Sr2InSbO6 in #225; r²SCAN; In 5s electron count per atom (filled states) 0.4; occupied In 5s band centre relative to the VBM -5.84 eV; In 5p electron count per atom (filled states) 0.7; occupied In 5p band centre relative to the VBM -3.56 eV; Sb 5s electron count per atom (filled states) 0.6; occupied Sb 5s band centre relative to the VBM -7.76 eV
monoclinic Ba2BiTaO6; GGA-PBEsol; ΔE (vs. Pmm2 phase) -128.8 meV per atom
Cs2Hg2F7 in P-1; r²SCAN; mean atoms-in-molecules (AIM) basin volume for Cs 36.3 Å3; mean atoms-in-molecules (AIM) basin volume for Hg 17.8 Å3; mean atoms-in-molecules (AIM) basin volume for F 16.7 Å3
K4Pa3SnO12 in #229; r²SCAN; Sn 5s electron count per atom (filled states) 0.7; band center ε_5s − EF of occupied Sn states -5.73 eV; Sn 5p electron count per atom (filled states) 0.9; band center ε_5p − EF of occupied Sn states -2.95 eV; O 2p electron count per atom (filled states) 4.7; band center ε_2p − EF of occupied O states -1.62 eV